Simulation summary

monoclinic Al3Cm3Si3O12N2 (space group No. 5)
functional: r²SCAN shifted to the HSE06 gap
long-wavelength refractive index: 1.89
electronic dielectric constant: 3.57
real part of the complex refractive index at 589 nm: 1.91
long-wavelength refractive-index anisotropy: 0.020
birefringence (λ = 589 nm): 0.022
Abbe's number: 51